{"compound": "SnSiI8", "space_group": "P2_13, No. 198", "system": "ion: I, by: vacancy, charge: -1, directions: 1", "method": "a learned potential (on structures that it relaxed and DFT didn't)", "migration barrier for I⁻ by vacancies along the easiest path, by a learned potential [eV]": 0.54}